First-principles data

With DFT-r2SCAN, we obtain for barium titanium ruthenium oxide (BaTiRuO₆) (space group P312, #149) a magnetic moment of 0.00 μB per formula unit. With DFT-r2SCAN, we obtain for Bi3IrO7 (space group Cmcm) (remark: the magnetic order is undecided) a net magnetic moment per f.u. of 0.8 Bohr magnetons. With DFT-PBE, we obtain for thallium ruthenium fluoride (Tl₃RuF₆) (space group Fm3̄m, #225) (remark: another spin order may be lower) a net magnetic moment of 1.0 μB per formula unit. Calculations on vanadium nickel silicide (VNi₂Si₂) (space group I4/mmm, #139) with DFT (LDA) yield a net magnetic moment per f.u. of 0.00 Bohr magnetons. Calculations on LaPd4In2 (space group I4/mmm) with DFT-r2SCAN yield a magnetic moment of 0.00 μB per formula unit. With DFT-r2SCAN, we obtain for graţianite (Bi₂MnS₄) a net magnetic moment of 0.00 μB per formula unit. With DFT-r2SCAN, we obtain for tantalum beryllium boride (Ta₂BeB₂) (space group P4/mbm, #127) a magnetic moment of 0.00 μB/formula unit. With r²SCAN+rVV10, we obtain for VOCl (space group Pmmn, #59) (remark: in its own antiferromagnetic order) a total spin moment of 0.00 μB/formula unit. With DFT-r2SCAN, we obtain for Ca2AuSi (space group Amm2) a magnetic moment per formula unit of 0.00 μB. Calculations on calcium manganese fluoride (CaMnF₄) (space group I4/mcm, #140) with DFT-PBE (remark: other calculations of this phase find no net moment) yield a net moment per formula unit of 5.00 μB. With rev-vdW-DF2, we obtain for Ta2TeSe3 (space group R3m) (remark: the magnetic order is undecided) a total spin moment of 0.26 μB per formula unit. Calculations on Ba₅O₄Te (space group Cmcm, #63) with DFT-r2SCAN yield a total moment μ_tot of 0.00 μB per formula unit. With DFT-r2SCAN, we obtain for Rb₄BiSc(IO₃)₁₀ (space group C2, #5) a total spin moment of 0.00 μB/formula unit. With PBE+D3(BJ), we obtain for VPt2Se6 (space group C2/m) (remark: another spin order may be lower) a net magnetic moment per f.u. of 1.44 Bohr magnetons. With DFT-r2SCAN, we obtain for Mg5Hg3Ga2 (space group P4/mmm) a net moment of 0.00 μB/formula unit. Calculations on GaSnO3(NO) (space group Pc) with r²SCAN+rVV10 yield a magnetic moment per formula unit of 0.00 μB.